Calculated properties

Q: What does r²SCAN give for Mg2[B2O4(OH)](OH) [P21/c]?
A: The shear modulus is 62.4 GPa, the Young's modulus is 157 GPa, the Poisson ratio is 0.26, the density is 2.76 g/cm³, the hydrostatic bulk modulus is 103 GPa and the universal anisotropy index is 1.3.
Measurements on it find a density of 2.65 g/cm³ (szaibelyite).